With DFT (r2SCAN), we obtain for Cr2Br7Cl [Cm] (remark: another spin order may be lower) a net magnetic moment of 4.0 μB/formula unit.
With DFT (r2SCAN), we obtain for K2NbCl6 [P4/mnc] a magnetic moment of 1.00 μB/formula unit.